First-principles data

Q: What does r2SCAN meta-GGA give for tetragonal TbMgSn in I4/mmm?
A: The plasma frequency ωp is 3.11 eV, the r.m.s. Fermi speed is 5.16 ×10⁵ m/s, the ρ·λ is 27.6 ×10⁻¹⁶ Ω m², the lowest Drude plasma frequency is 2.13 eV, the ħω_p (max) is 3.50 eV and the figure of merit ρλ along the optimal transport axis is 22.2 ×10⁻¹⁶ Ω m².

Task: estimate the r2SCAN meta-GGA result for monoclinic Na₂Ca₃Si₃O₁₀ in C2/c.
Answer: shear modulus G 44.4 GPa, elastic modulus 113 GPa, Poisson ratio (ν) 0.27, mass per unit volume 2.89 g/cm^3, K 75.8 GPa and Ranganathan–Ostoja-Starzewski anisotropy index 0.96

Q: What does r2SCAN meta-GGA give for orthorhombic Li₂LaTcN₄ in Pmn2₁?
A: The La quadrupolar coupling constant CQ (absolute value) is 57.2 MHz, the highest NQR transition frequency for La is 12.1 MHz, the principal component of the electric field gradient at the technetium site is 4.65 ×10²¹ V/m², the EFG asymmetry (Tc) is 0.04, the Tc quadrupolar coupling constant CQ (absolute value) is 14.5 MHz and the highest NQR transition frequency for Tc is 2.42 MHz.

Q: What does GGA-PBEsol give for Pt3Ni4Ge4 in P3m1 (+1.6% uniaxial strain along [0001])?
A: The N(E) within ~0.4 eV of EF is 0.457 states/eV per atom, the strain energy Es is 0.843 meV/atom and the axial stress under uniaxial loading (tensile positive) is 1.307 GPa.

Q: What does HSE06+SOC give for electrons in CdSiAsP in I212121?
A: The Seebeck coefficient at 300 K and a carrier concentration of 1e+18 cm⁻³ is -356 μV K⁻¹, the Seebeck coefficient at 300 K and a carrier concentration of 1e+19 cm⁻³ is -180 μV K⁻¹, the Seebeck coefficient at 300 K and a carrier concentration of 1e+20 cm⁻³ is -87 μV K⁻¹ and the Seebeck coefficient at 300 K and a carrier concentration of 1e+21 cm⁻³ is -38 μV K⁻¹.

Task: estimate the r2SCAN+rVV10 result for orthorhombic Tl₂SnTe₃ in Pnma.
Answer: E_form -0.3 eV/atom

Task: estimate the r2SCAN meta-GGA result for orthorhombic Ta₅Ru₆Al in Immm.
Answer: electronic DOS at the Fermi energy 0.64 per eV per atom

Task: estimate the r2SCAN+rVV10 with HSE06 band edges result for F-43m InAs(110) on P4/nmm ThOTe(001).
Answer: valence band offset (InAs relative to ThOTe) 0.412 eV and conduction band offset (InAs relative to ThOTe) 0.161 eV

Task: estimate the r2SCAN meta-GGA result for a (001) slab of orthorhombic Mn₃Fe₃Ga₂ in Pmmm.
Answer: specific surface energy 1.9 J/m2

Q: What does r2SCAN+U give for Pb2PaMoO6 in C2/m?
A: The electron effective mass m* is 0.39 m0.

Task: estimate the r2SCAN meta-GGA result for rhombohedral Cu₃TaTeSe₃ in R3m (T/K = 600).
Answer: third-order anharmonic force in classically sampled thermal configurations as a percent of the harmonic force 28, 4ph percentage of the scattering rate of heat-carrying modes 13 and tunnelling contribution as a percentage of thermal conductivity 4

Task: estimate the DFT-LDA result for Li3Ga in Fm-3m (-2.4% biaxial strain in the (110) plane) (remark: without LO-TO splitting).
Answer: highest optical phonon frequency at Γ 460 cm^-1